compound	space group	case	theory	remark	result
ytterbium/zinc telluride (001)	-	-	r²SCAN	-	interface energy E_int -3.32 J/m2
CsGdTe2	P63/mmc	-	r2SCAN+rVV10 shifted to the HSE06 gap	-	static refractive index n(0) 2.49; clamped-ion dielectric permittivity ε(∞) 6.20; refractive index at a wavelength of 589 nm 2.83; birefringence in the long-wavelength limit 0.118; Δn at 589 nm 0.281; threshold energy for direct absorption of 1 per micrometer 2.33 eV
CCuLiO3	P21/c	substitutional Mg impurity at the Cu site	HSE	-	trap level Et − Ev (+/-) 2.14 eV; trap depth Ec − Et (+/-) 1.42 eV
GdRh2Si2	I4/mmm	-	r2SCANh	-	formation energy per atom -1.26 eV atom⁻¹
TiNbC	P3m1	(0001) surface, ending in Ti over C and, on the other side, ending in Nb over C	r²SCAN	-	average surface energy of the two slab faces 2.07 J/m2; directionally averaged mean tensile surface stress f 0.8 N/m
AuGe4La2Ni3	P-4m2	-	r²SCAN	-	ε″ (interband, 0.5 eV) 46; ε″ (interband, 0.75 eV) 36; ε″ (interband, 1 eV) 26; ε″ (interband, 1.25 eV) 22; ε″ (interband, 1.5 eV) 16; ε″ (interband, 2 eV) 15
ClPr3S8Si2(20-1) surface	C2/c	-	r²SCAN	4f levels left out	VBM depth below vacuum 6.67 eV
Li2Ti6O13 (lithium hexatitanate)	C2/m	mobile electrons	r2SCAN with spin–orbit coupling	The electrons are so heavy that they may hop rather than move in bands, which the calculation assumes	maximum S²σ/τ at 300 K 9.8 ×10¹⁰ W/(m K² s); maximum S²σ/τ at 600 K 12 ×10¹⁰ W/(m K² s); maximum S²σ/τ at 900 K 14 ×10¹⁰ W/(m K² s)
Y2TeSe2	Immm	F on Te's site	HSE	-	trap level Et − Ev (+/0) 2.11 eV; trap depth Ec − Et (+/0) 0.03 eV
Ag4Au2Ga	Cmmm	-	r²SCAN	-	ε″ (interband, 3 eV) 5.5; ε″ (interband, 5 eV) 3.9
Li3Mg2O6Re	C2/m	-	r²SCAN	-	average Bader volume of Li 3.0 Å³; average Bader volume of Mg 4.4 Å³; average Bader volume of Re 10.2 Å³; average Bader volume of O 13.8 Å³
As4GaIn5P2	P3m1	neutral In vacancy (site 5 of 5), 48-atom supercell	HSE	-	calculated largest spacing between adjacent energy levels near the Fermi level 0.204 eV; calculated E_LUMO − E_HOMO 0.000 eV
ZrMo2O8 (zirconium molybdate)	C2/m	substitutional F impurity at the O site, Wyckoff 4i, at 0.39 0 0.63 in direct coordinates	r2SCAN+rVV10 with HSE06 band edges	further charges may be stable	unpaired-spin count for q = +1 0.00; unpaired-spin count for q = 0 1
NaAgMnI4	I-4	-	r2SCAN+U+rVV10	-	convex hull distance ΔE_hull 67 meV atom⁻¹; calculated density 4.29 g/cc; formation energy with SOC -0.778 eV atom⁻¹
Sr2ZnSbP	P21/m	at 600 K	r2SCAN+rVV10	-	ω at 50% κph accumulation 40 cm⁻¹; ω at 90% κph accumulation 101 cm⁻¹
NaTaS3	C2/c	-	HSE	-	calculated Eg^dir 2.25 eV; calculated band gap including spin-orbit coupling 2.19 eV; calculated Eg^dir (with SOC) 2.24 eV
BaMn3O14P4	P21/c	-	r2SCAN+U	-	slope of ln(magnetic moment) vs. ln(volume) 0.03; modulus of hydrostatic compression 83.1 GPa
AgCaF6Ga	P-31c	-	r²SCAN	-	stiffness matrix element C11 108 GPa; stiffness matrix element C12 72.5 GPa; stiffness matrix element C13 36.3 GPa; stiffness matrix element C33 37.6 GPa; stiffness matrix element C44 13.2 GPa; stiffness matrix element C15 4.3 GPa
Mg3Pt12Ta	P4/mmm	-	r²SCAN	-	DOS at the Fermi level 0.72 per eV per atom
BaBe2F8Mg	C2/m	-	r²SCAN	-	energy separation between the two highest valence bands 0.15 eV
F6LiMgW	P-31c	-	HSE	-	calculated electronic band gap 3.89 eV
Cs(NH3)OH	P21/c	(011) surface, ending in H (out of NH2O) over NHO (out of NH2O) and CsH, from the bulk band edges	HSE	-	CBM depth below vacuum -0.35 eV
MnScW	Imma	-	r²SCAN	-	DOS at the Fermi level 0.78 per eV per atom
Cr2MgO6Sn	R3	-	r²SCAN	-	calculated electronic band gap 2.38 eV